Simulation summary

rhombohedral ZrSrN2 (R-3m, rhombohedral) by LDA => unit cell volume (hexagonal axes) 166.6 Å³, number of atoms in the cell 12, volume per atom 13.88 Å³
monoclinic Hg4Se3S (Cc, monoclinic) by r2SCAN+D3(BJ) => cell volume (32 atoms) 850.8 Å³, volume per atom 26.59 Å³
orthorhombic MnYGe2 (Pbam, orthorhombic) by r²SCAN => cell volume 913.0 Å³, number of formula units Z 12
TaNbCN (Pmm2) by PET-MAD-S 1.6 (machine-learned potential) => unit cell volume 89.66 Å³, number of atoms in the cell 8